LaB5O9 in P21/c by r2SCAN → constant-volume heat capacity (Cv, 50 K) 24 J/(mol K), constant-volume heat capacity (Cv, 100 K) 68 J/(mol K), constant-volume heat capacity (Cv, 200 K) 140 J/(mol K), constant-volume heat capacity (Cv, 298 K) 196 J/(mol K), constant-volume heat capacity (Cv, 600 K) 296 J/(mol K), constant-volume heat capacity (Cv, 1000 K) 340 J/(mol K)
tetragonal Sr<sub>6</sub>Ca<sub>2</sub>Mg in P4<sub>2</sub>/mnm by r2SCAN → energy above the convex hull 55 meV atom⁻¹, cohesive energy E<sub>c</sub> 1.82 eV/atom, N(E<sub>F</sub>) 1.16 per eV per atom, band-structure Sommerfeld coefficient γ<sub>band</sub> 24.66 mJ/(mol K²), crystallographic density D<sub>x</sub> 2.37 g/cm3
orthorhombic AgBF<sub>4</sub> in Pnma by r2SCAN → vibrational entropy at 50 K 29.4 J/(mol K), vibrational entropy at 100 K 68.4 J/(mol K), vibrational entropy at 200 K 123.0 J/(mol K), vibrational entropy at 298 K 163.2 J/(mol K), vibrational entropy at 600 K 248.4 J/(mol K), vibrational entropy at 1000 K 319.2 J/(mol K)
orthorhombic SrIrO<sub>4</sub> in Pbcm by r2SCAN → energy above the convex hull 13 meV atom⁻¹, cohesive energy E<sub>c</sub> 5.00 eV/atom, N(E<sub>F</sub>) 0.11 per eV per atom, band-structure Sommerfeld coefficient γ<sub>band</sub> 1.62 mJ/(mol K²), crystallographic density D<sub>x</sub> 7.58 g/cm3, DFT+SOC formation energy -1.641 eV/atom
orthorhombic Y<sub>3</sub>RhSe<sub>2</sub> in Immm by r2SCAN → energy above the convex hull 59 meV atom⁻¹, cohesive energy E<sub>c</sub> 5.41 eV/atom, N(E<sub>F</sub>) 0.50 per eV per atom, band-structure Sommerfeld coefficient γ<sub>band</sub> 7.14 mJ/(mol K²), crystallographic density D<sub>x</sub> 6.03 g/cm3
tetragonal SrRhSn in P4/nmm, +1% uniaxial strain along [110] by PBEsol+DMFT → electronic heat capacity coefficient 7.797 mJ/(mol K²)
tetragonal CrPt<sub>5</sub>(1 1 0) surface in P4/mmm, 3.8 Å film by PBEsol+DMFT → electronic heat capacity coefficient 57.270 mJ/(mol K²)
tetragonal Sm<sub>5</sub>Tl<sub>3</sub> in I4/mcm by r2SCAN (remark: 4f levels left out) → N(E<sub>F</sub>) 0.55 per eV per atom, band-structure Sommerfeld coefficient γ<sub>band</sub> 10.32 mJ/(mol K²), crystallographic density D<sub>x</sub> 9.48 g/cm3, total mag. moment w/o 4f contribution 1.09 μB per formula unit, DOS(E<sub>F</sub>) (with SOC) 0.61 per eV per atom
monoclinic Sc<sub>6</sub>NS<sub>2</sub> in P2<sub>1</sub>/c by r2SCAN → energy above the convex hull 81 meV atom⁻¹, cohesive energy E<sub>c</sub> 5.23 eV/atom, N(E<sub>F</sub>) 0.75 per eV per atom, band-structure Sommerfeld coefficient γ<sub>band</sub> 15.84 mJ/(mol K²), crystallographic density D<sub>x</sub> 3.56 g/cm3
tetragonal Sc<sub>2</sub>MgTiO in P4/mmm by r2SCAN → energy above the convex hull 88 meV atom⁻¹, cohesive energy E<sub>c</sub> 4.68 eV/atom, N(E<sub>F</sub>) 0.37 per eV per atom, band-structure Sommerfeld coefficient γ<sub>band</sub> 4.40 mJ/(mol K²), crystallographic density D<sub>x</sub> 3.50 g/cm3
tetragonal Sr<sub>6</sub>Sb<sub>3</sub>O<sub>2</sub> in I4/mmm by r2SCAN+rVV10 → energy above the convex hull 72 meV atom⁻¹, cohesive energy E<sub>c</sub> 4.21 eV/atom, N(E<sub>F</sub>) 0.50 per eV per atom, band-structure Sommerfeld coefficient γ<sub>band</sub> 13.1 mJ/(mol K²), crystallographic density D<sub>x</sub> 4.68 g/cm3, DFT+SOC formation energy -1.873 eV/atom
tetragonal CaPtAuGe<sub>2</sub> in P4/nmm by r2SCAN → energy above the convex hull 4 meV atom⁻¹, cohesive energy E<sub>c</sub> 4.46 eV/atom, N(E<sub>F</sub>) 0.39 per eV per atom, band-structure Sommerfeld coefficient γ<sub>band</sub> 4.55 mJ/(mol K²), crystallographic density D<sub>x</sub> 9.79 g/cm3, DFT+SOC formation energy -0.670 eV/atom
orthorhombic Ba<sub>3</sub>Al<sub>2</sub>F<sub>12</sub> in Pnnm by r2SCAN → vibrational entropy at 50 K 41 J/(mol K), vibrational entropy at 100 K 129 J/(mol K), vibrational entropy at 200 K 298 J/(mol K), vibrational entropy at 298 K 428 J/(mol K), vibrational entropy at 600 K 695 J/(mol K), vibrational entropy at 1000 K 904 J/(mol K)
Ni3ZrS3 in R-3 by r2SCAN → energy above the convex hull 72 meV atom⁻¹, cohesive energy E<sub>c</sub> 4.94 eV/atom, N(E<sub>F</sub>) 0.23 per eV per atom, band-structure Sommerfeld coefficient γ<sub>band</sub> 3.78 mJ/(mol K²), crystallographic density D<sub>x</sub> 5.79 g/cm3
monoclinic Cu<sub>3</sub>SnO<sub>5</sub> in P2<sub>1</sub> by PET-OMat, harmonic, on a structure that the potential relaxed and DFT didn't → MLIP ratio of the top to the bottom of the first phonon gap (1 if gapless) 1.01, MLIP zero-point energy E<sub>ZPE</sub> 57.8 meV atom⁻¹, vibrational entropy at 298 K from a machine-learning potential 196.2 J/(mol K)
NaCoF3 in Pnma by r2SCAN+U → constant-volume heat capacity (Cv, 50 K) 20.0 J/(mol K), constant-volume heat capacity (Cv, 100 K) 56.5 J/(mol K), constant-volume heat capacity (Cv, 200 K) 95.5 J/(mol K), constant-volume heat capacity (Cv, 298 K) 109.5 J/(mol K), constant-volume heat capacity (Cv, 600 K) 120.5 J/(mol K), constant-volume heat capacity (Cv, 1000 K) 123.0 J/(mol K)
YSc2MgPt4 in R-3m by r2SCAN → energy above the convex hull 57 meV atom⁻¹, cohesive energy E<sub>c</sub> 5.76 eV/atom, N(E<sub>F</sub>) 0.56 per eV per atom, band-structure Sommerfeld coefficient γ<sub>band</sub> 10.56 mJ/(mol K²), crystallographic density D<sub>x</sub> 11.17 g/cm3, DFT+SOC formation energy -1.151 eV/atom
cubic TlMgF<sub>3</sub> in Pm-3m by r2SCAN, harmonic → r2SCAN first phonon gap ω<sub>top</sub>/ω<sub>bottom</sub> (no gap = 1) 1.14, zero-point energy (r2SCAN) 41.7 meV atom⁻¹, phonon entropy at 298 K calculated with r2SCAN 145.5 J/(mol K)
La3YP4 in P2/c by r2SCAN+rVV10 → energy above the convex hull 19 meV atom⁻¹, cohesive energy E<sub>c</sub> 5.72 eV/atom, N(E<sub>F</sub>) 0.03 per eV per atom, band-structure Sommerfeld coefficient γ<sub>band</sub> 0.56 mJ/(mol K²), crystallographic density D<sub>x</sub> 4.94 g/cm3
Ti3NbCo in C2/m by r2SCAN → energy above the convex hull 65 meV atom⁻¹, cohesive energy E<sub>c</sub> 5.14 eV/atom, N(E<sub>F</sub>) 1.00 per eV per atom, band-structure Sommerfeld coefficient γ<sub>band</sub> 11.75 mJ/(mol K²), crystallographic density D<sub>x</sub> 6.22 g/cm3
NaSr₂UF₈ in I4/mmm, no. 139 by harmonic phonons (r2SCAN+U, with PBEsol+U's Born charges) → vibrational entropy at 298 K (r2SCAN+U) 340 J/(mol K), C<sub>V</sub> at 298 K (harmonic, r²SCAN+U) 271 J/(mol K), minimum phonon frequency over cell-doubling q-points calculated with r2SCAN+U (negative values indicate imaginary modes) 52 1/cm, first phononic bandgap edge ratio f<sub>upper</sub>/f<sub>lower</sub> from r2SCAN+U (1 when there is no gap) 1, max. phonon frequency at q = 0 (r2SCAN+U, without NAC) 414 1/cm, r2SCAN+U most negative phonon frequency (0 if no imaginary modes) 0 1/cm
orthorhombic Sm<sub>3</sub>Ru in Pnma by r2SCAN → N(E<sub>F</sub>) 0.79 per eV per atom, band-structure Sommerfeld coefficient γ<sub>band</sub> 7.40 mJ/(mol K²), crystallographic density D<sub>x</sub> 8.15 g/cm3
PtAl2 with Fe on 2 of 7 Pt sites by r2SCAN (remark: it fails the test of stability) → ΔV/V on formation from the elements 9.71 %, formation energy -0.666 eV/atom, reaction energy for formation from competing phases 0.076 eV/atom
orthorhombic YCu<sub>2</sub>ZnGa in Imm2 by r2SCAN → energy above the convex hull 84 meV atom⁻¹, cohesive energy E<sub>c</sub> 3.58 eV/atom, N(E<sub>F</sub>) 0.54 per eV per atom, band-structure Sommerfeld coefficient γ<sub>band</sub> 6.35 mJ/(mol K²), crystallographic density D<sub>x</sub> 6.94 g/cm3